Simulation summary

According to DFT-r2SCAN, C15 UMn$_2$ has a magnitude of the spin contribution to the uranium magnetic moment in the presence of SOC of 2.36 Bohr magnetons, a magnitude of the spin contribution to the manganese magnetic moment in the presence of SOC of 2.98 Bohr magnetons and a net spin moment with SOC of 2.99 μB per formula unit.